Ca₅TaN₅ (#57); r²SCAN; distance to the next valence band: 0.00 eV
CsRbNa₂Cl₄ (#10); r²SCAN+rVV10; distance to the next valence band: 0.05 eV
TmYO₂(OH)₂ (#6); r²SCAN; distance to the next valence band: 0.38 eV
AgInI₂ (#12); r²SCAN+rVV10; distance to the next valence band: 0.40 eV